First-principles data

Ag₂Ba₅N in Fmmm; r2SCAN+rVV10; electrons per atom (filled shells, Ba 5p): 6.0; band centre from the Fermi level (filled shells, Ba 5p): -14.27 eV; electrons per atom (filled shells, Ag 4d): 9.9; band centre from the Fermi level (filled shells, Ag 4d): -4.96 eV; electrons per atom (filled shells, N 2p): 4.7; band centre from the Fermi level (filled shells, N 2p): -2.10 eV
Zr2Zn2InGa in P-6m2; DFT (r2SCAN); electrons per atom (filled shells, Zr 4d): 3.3; band centre from the Fermi level (filled shells, Zr 4d): -1.99 eV; electrons per atom (filled shells, Zn 3d): 9.9; band centre from the Fermi level (filled shells, Zn 3d): -7.69 eV; electrons per atom (filled shells, In 5s): 1.2; band centre from the Fermi level (filled shells, In 5s): -6.70 eV
PuTh₂Se₃ in P3̄m1; r2SCAN+rVV10; electrons per atom (filled shells, Se 4p): 4.2; band centre from the Fermi level (filled shells, Se 4p): -4.90 eV
YScNi4 in F-43m; DFT (r2SCAN); electrons per atom (filled shells, Y 4d): 2.5; band centre from the Fermi level (filled shells, Y 4d): -2.67 eV; electrons per atom (filled shells, Sc 3d): 1.9; band centre from the Fermi level (filled shells, Sc 3d): -2.31 eV; electrons per atom (filled shells, Ni 3d): 8.9; band centre from the Fermi level (filled shells, Ni 3d): -2.02 eV
Y2NiRh3Ga4 in P-4m2; DFT (r2SCAN); electrons per atom (filled shells, Ga 4s): 1.1; band centre from the Fermi level (filled shells, Ga 4s): -7.11 eV; electrons per atom (filled shells, Ga 4p): 2.2; band centre from the Fermi level (filled shells, Ga 4p): -3.21 eV
LaMoO4F in P21/c; DFT (r2SCAN); electrons per atom (filled shells, La 5d): 1.0; band centre from the valence band top (filled shells, La 5d): -2.60 eV; electrons per atom (filled shells, La 4f): 0.2; band centre from the valence band top (filled shells, La 4f): -1.65 eV; electrons per atom (filled shells, Mo 4d): 3.4; band centre from the valence band top (filled shells, Mo 4d): -3.40 eV
Ca2IrPtSn4 in Amm2; DFT (r2SCAN); electrons per atom (filled shells, Sn 5p): 3.0; band centre from the Fermi level (filled shells, Sn 5p): -3.37 eV
Mg₂LaSb₂ in P3̄m1; r2SCAN+rVV10; electrons per atom (filled shells, La 5d): 2.3; band centre from the Fermi level (filled shells, La 5d): -2.74 eV; electrons per atom (filled shells, La 4f): 0.2; band centre from the Fermi level (filled shells, La 4f): -2.17 eV; electrons per atom (filled shells, Sb 5s): 1.6; band centre from the Fermi level (filled shells, Sb 5s): -10.28 eV
Pb₂BaBrF₅ in P4/nmm; DFT (r2SCAN); electrons per atom (filled shells, Br 4p): 5.5; band centre from the valence band top (filled shells, Br 4p): -0.70 eV; electrons per atom (filled shells, F 2p): 5.7; band centre from the valence band top (filled shells, F 2p): -3.08 eV
WNi4Ru in F-43m; DFT (r2SCAN); electrons per atom (filled shells, W 5d): 5.0; band centre from the Fermi level (filled shells, W 5d): -3.14 eV; electrons per atom (filled shells, Ni 3d): 8.8; band centre from the Fermi level (filled shells, Ni 3d): -2.43 eV; electrons per atom (filled shells, Ru 4d): 7.3; band centre from the Fermi level (filled shells, Ru 4d): -2.73 eV
Mn₂CeLaSb₂O₂ in P4mm; DFT (r2SCAN); electrons per atom (filled shells, Sb 5p): 4.2; band centre from the valence band top (filled shells, Sb 5p): -2.89 eV; electrons per atom (filled shells, O 2p): 4.7; band centre from the valence band top (filled shells, O 2p): -4.59 eV
Sc₄PS₃ in Cmmm; DFT (r2SCAN); electrons per atom (filled shells, Sc 3d): 1.9; band centre from the Fermi level (filled shells, Sc 3d): -3.61 eV; electrons per atom (filled shells, P 3p): 4.1; band centre from the Fermi level (filled shells, P 3p): -3.78 eV; electrons per atom (filled shells, S 3p): 4.8; band centre from the Fermi level (filled shells, S 3p): -5.46 eV
In₂IrY₅ in Pnma; DFT (r2SCAN); electrons per atom (filled shells, Y 4d): 2.0; band centre from the Fermi level (filled shells, Y 4d): -1.70 eV; electrons per atom (filled shells, Ir 5d): 8.1; band centre from the Fermi level (filled shells, Ir 5d): -2.78 eV; electrons per atom (filled shells, In 5s): 1.2; band centre from the Fermi level (filled shells, In 5s): -5.58 eV
BiLa₆As₂Se₃ in C2/m; r2SCAN+rVV10; electrons per atom (filled shells, La 5d): 2.0; electrons per atom (filled shells, La 4f): 0.2; band centre from the Fermi level (filled shells, La 4f): -2.23 eV; electrons per atom (filled shells, Bi 6s): 1.5; band centre from the Fermi level (filled shells, Bi 6s): -10.83 eV; electrons per atom (filled shells, Bi 6p): 3.6
AgIr₄Y₅ in P4/mmm; DFT (r2SCAN); electrons per atom (filled shells, Y 4d): 2.1; band centre from the Fermi level (filled shells, Y 4d): -2.74 eV; electrons per atom (filled shells, Ir 5d): 8.1; band centre from the Fermi level (filled shells, Ir 5d): -2.60 eV; electrons per atom (filled shells, Ag 4d): 9.8; band centre from the Fermi level (filled shells, Ag 4d): -5.29 eV
Sr4GaSn in C2/c; DFT (r2SCAN); electrons per atom (filled shells, Ga 4s): 1.7; band centre from the Fermi level (filled shells, Ga 4s): -5.58 eV; electrons per atom (filled shells, Ga 4p): 3.4; band centre from the Fermi level (filled shells, Ga 4p): -0.86 eV; electrons per atom (filled shells, Sn 5s): 1.7; band centre from the Fermi level (filled shells, Sn 5s): -6.88 eV
In₂La₆O in Fm3̄m; DFT (r2SCAN); electrons per atom (filled shells, In 5p): 2.2; band centre from the Fermi level (filled shells, In 5p): -1.35 eV; electrons per atom (filled shells, O 2p): 4.6; band centre from the Fermi level (filled shells, O 2p): -5.59 eV
Rh3ZnGa2 in P-3m1; DFT (r2SCAN); electrons per atom (filled shells, Ga 4p): 2.2; band centre from the Fermi level (filled shells, Ga 4p): -4.30 eV
SrBiBF₁₀ in P2₁/c; DFT (r2SCAN); electrons per atom (filled shells, F 2p): 5.6; band centre from the valence band top (filled shells, F 2p): -1.57 eV
In₂Pt₂CoSc₅ in P4/mbm; DFT (r2SCAN); electrons per atom (filled shells, Sc 3d): 1.9; band centre from the Fermi level (filled shells, Sc 3d): -2.10 eV; electrons per atom (filled shells, Co 3d): 7.9; band centre from the Fermi level (filled shells, Co 3d): -1.95 eV; electrons per atom (filled shells, Pt 5d): 9.0; band centre from the Fermi level (filled shells, Pt 5d): -3.99 eV
SnHg₂Cs₂Br₄ in I4/mmm; r2SCAN+rVV10; electrons per atom (filled shells, Sn 5p): 2.0; electrons per atom (filled shells, Br 4p): 5.6; band centre from the Fermi level (filled shells, Br 4p): -3.21 eV
V4InC2P in P-6m2; DFT (r2SCAN); electrons per atom (filled shells, V 3d): 3.9; band centre from the Fermi level (filled shells, V 3d): -2.82 eV; electrons per atom (filled shells, In 5s): 1.1; band centre from the Fermi level (filled shells, In 5s): -6.18 eV; electrons per atom (filled shells, In 5p): 2.3; band centre from the Fermi level (filled shells, In 5p): -3.69 eV
In₂Co₃Ge₂ in C2/m; DFT (r2SCAN); electrons per atom (filled shells, Ge 4s): 1.4; band centre from the Fermi level (filled shells, Ge 4s): -9.31 eV; electrons per atom (filled shells, Ge 4p): 2.8; band centre from the Fermi level (filled shells, Ge 4p): -4.22 eV
Ga₂AgRhSc₄ in R3̄m; DFT (r2SCAN); electrons per atom (filled shells, Sc 3d): 1.8; band centre from the Fermi level (filled shells, Sc 3d): -2.00 eV; electrons per atom (filled shells, Rh 4d): 8.4; band centre from the Fermi level (filled shells, Rh 4d): -2.73 eV; electrons per atom (filled shells, Ag 4d): 9.7; band centre from the Fermi level (filled shells, Ag 4d): -5.35 eV
cubic La2O3 in Ia-3; DFT (r2SCAN); electrons per atom (filled shells, La 5d): 1.2; band centre from the valence band top (filled shells, La 5d): -1.58 eV; electrons per atom (filled shells, La 4f): 0.2; band centre from the valence band top (filled shells, La 4f): -0.75 eV; electrons per atom (filled shells, O 2p): 4.8; band centre from the valence band top (filled shells, O 2p): -1.10 eV
MnCoZnGa in I-42m; DFT (r2SCAN); electrons per atom (filled shells, Ga 4s): 1.3; band centre from the Fermi level (filled shells, Ga 4s): -7.67 eV; electrons per atom (filled shells, Ga 4p): 3.0; band centre from the Fermi level (filled shells, Ga 4p): -3.97 eV
YFePdSi2 in I-4m2; DFT (r2SCAN); electrons per atom (filled shells, Y 4d): 2.1; band centre from the Fermi level (filled shells, Y 4d): -2.66 eV; electrons per atom (filled shells, Fe 3d): 6.8; band centre from the Fermi level (filled shells, Fe 3d): -2.16 eV; electrons per atom (filled shells, Pd 4d): 9.2; band centre from the Fermi level (filled shells, Pd 4d): -4.24 eV
C₂₀H₁₉N in P1̄; r2SCAN+rVV10; electrons per atom (filled shells, C 2p): 2.9; band centre from the valence band top (filled shells, C 2p): -4.56 eV; electrons per atom (filled shells, H 1s): 0.7; band centre from the valence band top (filled shells, H 1s): -5.32 eV; electrons per atom (filled shells, N 2p): 3.6; band centre from the valence band top (filled shells, N 2p): -3.21 eV
ZnNa₂K₂As₂ in R3̄m; r2SCAN+rVV10; electrons per atom (filled shells, K 3p): 6.0; band centre from the valence band top (filled shells, K 3p): -14.25 eV; electrons per atom (filled shells, Zn 3d): 9.9; band centre from the valence band top (filled shells, Zn 3d): -6.74 eV; electrons per atom (filled shells, As 4s): 1.8; band centre from the valence band top (filled shells, As 4s): -9.50 eV
C₁₇H₁₈Br₂N₂O in C2/c; r2SCAN+rVV10; electrons per atom (filled shells, N 2p): 3.1; band centre from the valence band top (filled shells, N 2p): -4.56 eV; electrons per atom (filled shells, Br 4p): 5.0; band centre from the valence band top (filled shells, Br 4p): -3.01 eV
Ni₁₀LaSr in Pmmm; DFT (r2SCAN); electrons per atom (filled shells, La 5d): 2.6; band centre from the Fermi level (filled shells, La 5d): -2.93 eV; electrons per atom (filled shells, La 4f): 0.3; band centre from the Fermi level (filled shells, La 4f): -1.83 eV; electrons per atom (filled shells, Ni 3d): 8.9; band centre from the Fermi level (filled shells, Ni 3d): -1.84 eV
Ti4InC2Se in P-6m2; DFT (r2SCAN); electrons per atom (filled shells, C 2p): 3.4; band centre from the Fermi level (filled shells, C 2p): -3.53 eV; electrons per atom (filled shells, Se 4p): 4.6; band centre from the Fermi level (filled shells, Se 4p): -4.74 eV